DFT results

V3HfSiC2 (space group Cmcm); PBEsol; mean atomic volume: 11.8 Å3/atom
SrZrAs2O8 (space group P-3m1); HSE06; theoretical electronic band gap: 5.35 eV